Computed values

compound & symmetry & system & method & remark & result \\
\hline
rhombohedral RbNa₂TmF₆ & R3, #146 & F-site vacancy, site multiplicity 9, Wyckoff letter b, coordinates 0.01, 0.34, 0.13 & DD-RSH-CAM & 4f levels left out & E(+/0) - E_VBM 10.53 eV; E_CBM - E(+/0) 2.62 eV; E(0/−) - E_VBM 11.40 eV; E_CBM - E(0/−) 1.75 eV \\
ferroelectric orthorhombic HfO₂ & - & Pb at the Hf position & HSE06 & - & E(0/2−) - E_VBM 3.02 eV; E_CBM - E(0/2−) 3.06 eV \\
trigonal AlSnSbO₆ & P3̄1c, #163 & O-site vacancy & r2SCAN with HSE06 band edges & further charges may be stable & E(2+/+) - E_VBM 2.23 eV; E_CBM - E(2+/+) 1.33 eV; E(+/0) - E_VBM 2.37 eV; E_CBM - E(+/0) 1.19 eV \\
SnSiSe3 & P21/c & Se on Si's site & r2SCAN+rVV10 with HSE06 band edges & further charges may be stable & E(2+/0) - E_VBM 0.40 eV; E_CBM - E(2+/0) 1.81 eV; E(−/2−) - E_VBM 1.09 eV; E_CBM - E(−/2−) 1.12 eV; E(2−/3−) - E_VBM 1.27 eV; E_CBM - E(2−/3−) 0.94 eV \\
orthorhombic Si₂(CN₂)N₂ & Aea2, #41 & Cu at the C position & r2SCAN with HSE06 band edges & - & E(0/−) - E_VBM 2.18 eV; E_CBM - E(0/−) 3.59 eV; E(−/2−) - E_VBM 3.67 eV; E_CBM - E(−/2−) 2.10 eV \\
α-quartz SiO2 & P3221 & C on Si's site next to S on O's site & HSE06 & C_Si–S_O can rearrange into a lower defect; the host may rearrange around C_Si–S_O(+2) & E(2+/+) - E_VBM 1.29 eV; E_CBM - E(2+/+) 6.50 eV \\
orthorhombic CaSe₂O₅ & Pbca, #61 & N at the O position, 8c site (0.24, 0.13, 0.77) & HSE06 & - & E(3+/2+) - E_VBM 0.23 eV; E_CBM - E(3+/2+) 4.67 eV; E(2+/+) - E_VBM 0.66 eV; E_CBM - E(2+/+) 4.24 eV; E(+/0) - E_VBM 0.89 eV; E_CBM - E(+/0) 4.01 eV \\
monoclinic KBaYSi₂O₇ & P2₁/c, #14 & Ba-on-K antisite & r2SCAN with HSE06 band edges & further charges may be stable & E(+/0) - E_VBM 5.69 eV; E_CBM - E(+/0) 0.80 eV \\
Sc2S3 & Fddd & Cl on S's site, site 16e at 0.37 0.12 0.12 & HSE06 & further charges may be stable & E(+/0) - E_VBM 1.97 eV; E_CBM - E(+/0) 0.02 eV \\
CaGe(BO3)2 & R-3 & O vacancy & HSE06 & further charges may be stable & E(2+/0) - E_VBM 3.78 eV; E_CBM - E(2+/0) 2.92 eV; E(0/2−) - E_VBM 5.90 eV; E_CBM - E(0/2−) 0.80 eV \\
MgAl2S4 & R-3m & Al on S's site, site 6c at 0 0 0.12 & r2SCAN+rVV10 with HSE06 band edges & - & E(−/3−) - E_VBM 2.66 eV; E_CBM - E(−/3−) 0.32 eV \\
rhombohedral CsTmS₂ & R3̄m, #166 & Cs-on-Tm antisite & r2SCAN+rVV10 with HSE06 band edges & further charges may be stable; 4f levels left out & E(−/2−) - E_VBM 1.21 eV; E_CBM - E(−/2−) 1.79 eV \\
monoclinic Cu₂HgSnTe₂Se₂ & C2, #5 & Mg at the Cu position & r2SCAN+rVV10 with HSE06 band edges & - & E(+/0) - E_VBM 0.37 eV; E_CBM - E(+/0) 0.00 eV \\
chalcopyrite BeSiP₂ & - & C at the P position & r2SCAN with HSE06 band edges & - & E(0/−) - E_VBM 0.09 eV; E_CBM - E(0/−) 1.78 eV \\
monoclinic Mg₂Pt₃O₈ & C2/m, #12 & Pt interstitial & r2SCAN with HSE06 band edges & further charges may be stable & E(2+/0) - E_VBM 1.27 eV; E_CBM - E(2+/0) 1.77 eV; E(0/−) - E_VBM 1.86 eV; E_CBM - E(0/−) 1.18 eV; E(−/2−) - E_VBM 2.87 eV; E_CBM - E(−/2−) 0.17 eV \\
beta-Ga₂Se₃ & Cc, #9 & Zn at the Ga position, 4a (0, 0.09, 0) & r2SCAN with HSE06 band edges & further charges may be stable & E(0/−) - E_VBM 0.53 eV; E_CBM - E(0/−) 1.58 eV \\
rhombohedral BaMg(CO₃)₂ & R3̄, #148 & Ba-site vacancy & HSE06 & further charges may be stable & E(−/2−) - E_VBM 0.83 eV; E_CBM - E(−/2−) 5.43 eV \\
LiInSe2 & Pna21 & Se on In's site & r2SCAN+rVV10 with HSE06 band edges & - & E(+/0) - E_VBM 1.05 eV; E_CBM - E(+/0) 1.60 eV; E(0/−) - E_VBM 1.43 eV; E_CBM - E(0/−) 1.22 eV; E(−/3−) - E_VBM 2.56 eV; E_CBM - E(−/3−) 0.10 eV \\
orthorhombic LaCuHf₂N₄ & Cmcm, #63 & Cu-site vacancy & HSE06 & - & E(0/−) - E_VBM 0.00 eV; E_CBM - E(0/−) 1.01 eV \\
orthorhombic Sr₂ZnS₃ & Pnma, #62 & H interstitial & DD-RSH-CAM & - & E(+/−) - E_VBM 2.41 eV; E_CBM - E(+/−) 1.66 eV \\
monoclinic Cu₂In₂Te₃S & C2, #5 & S-site vacancy & r2SCAN+rVV10 with HSE06 band edges & - & E(0/−) - E_VBM 0.99 eV; E_CBM - E(0/−) 0.01 eV \\
3R-AgScO₂ & - & Ag-on-Sc antisite & r2SCAN with HSE06 band edges & - & E(0/−) - E_VBM 1.32 eV; E_CBM - E(0/−) 2.19 eV \\
rhombohedral MgCN₂ & R3̄m, #166 & Sc at the Mg position & HSE06 & further charges may be stable & E(+/−) - E_VBM 3.84 eV; E_CBM - E(+/−) 1.24 eV; E(−/2−) - E_VBM 4.62 eV; E_CBM - E(−/2−) 0.46 eV \\
monoclinic ZnGeAsP & Cc, #9 & Zn-site vacancy & DD-RSH-CAM & - & E(2+/0) - E_VBM 0.21 eV; E_CBM - E(2+/0) 1.47 eV; E(0/2−) - E_VBM 0.29 eV; E_CBM - E(0/2−) 1.39 eV \\
cubic ordered Ga₀.₈₇₅Al₀.₁₂₅P & F4̄3m, #216 & Cr at the Ga position, 4a (0, 0, 0) & r2SCAN with HSE06 band edges & - & E(+/0) - E_VBM 0.50 eV; E_CBM - E(+/0) 1.77 eV; E(0/−) - E_VBM 1.33 eV; E_CBM - E(0/−) 0.94 eV; E(−/2−) - E_VBM 1.97 eV; E_CBM - E(−/2−) 0.30 eV \\
monoclinic La₄Al₂O₉ & P2₁/c, #14 & Al-site vacancy, reduced coordinates (0.15, 0.19, 0.62), position 4e & r2SCAN with HSE06 band edges & - & E(0/−) - E_VBM 2.01 eV; E_CBM - E(0/−) 3.71 eV; E(−/3−) - E_VBM 2.32 eV; E_CBM - E(−/3−) 3.40 eV \\
orthorhombic BaZn₂As₂ & - & As-site vacancy, 4c site (0.35, 0.25, 0.04) & DD-RSH-CAM & further charges may be stable & E(+/0) - E_VBM 0.75 eV; E_CBM - E(+/0) 0.00 eV \\
trigonal SrMg₂N₂ & P3̄m1, #164 & Mg interstitial & HSE06 & further charges may be stable & E(2+/+) - E_VBM 2.86 eV; E_CBM - E(2+/+) 0.05 eV; E(+/0) - E_VBM 2.90 eV; E_CBM - E(+/0) 0.01 eV \\
B-type Dy₂O₃ & - & Dy-site vacancy, Wyck. 4i, x/a = 0.19, y/b = 0, z/c = 0.14 & r2SCAN with HSE06 band edges & 4f levels left out & E(2−/3−) - E_VBM 1.71 eV; E_CBM - E(2−/3−) 3.85 eV \\
tetragonal Ga₄SnSb₂Se & I4̄2m, #121 & Si at the Ga position & r2SCAN+rVV10 with HSE06 band edges & further charges may be stable & E(+/0) - E_VBM 0.67 eV; E_CBM - E(+/0) 0.00 eV \\
monoclinic Ag₄HgGe₂S₇ & Cc, #9 & Al at the Ge position, 4a (0.35, 0.33, 0.78) & HSE06 & - & E(+/0) - E_VBM 0.04 eV; E_CBM - E(+/0) 1.58 eV; E(0/−) - E_VBM 0.09 eV; E_CBM - E(0/−) 1.53 eV \\
Ba3CdTa2O9 & P-3m1 & Ta on Cd's site & r2SCAN with HSE06 band edges & further charges may be stable & E(3+/2+) - E_VBM 4.39 eV; E_CBM - E(3+/2+) 0.70 eV; E(2+/0) - E_VBM 4.60 eV \\